Calculated properties

1. Ti3Co2PtSi3 (Cm), +2% uniaxial strain along [001]: EV93 mean density of states in a window of roughly ±0.2 eV centred on E<sub>F</sub> 0.704 states/eV per atom